Task: estimate the LDA result for tetragonal VCuCd₂ [P4/mmm, No. 123].
Answer: volume of the unit cell (Z = 1) 62.47 Å³

Q: What does PET-OMat-S (machine-learned potential) give for tetragonal HfPdCuGe₂ [I-4m2, No. 119]?
A: The volume of the unit cell is 162.6 Å³ and the number of formula units Z is 2.

Task: estimate the PET-OMat-S (machine-learned potential) result for SnCd5Se5Te [P3m1].
Answer: volume of the unit cell 302.9 Å³ and number of formula units Z 1

Task: estimate the r2SCAN+SOC result for tetragonal TiTaGe [P4/nmm, No. 129].
Answer: volume of the unit cell 96.79 Å³ and number of formula units Z 2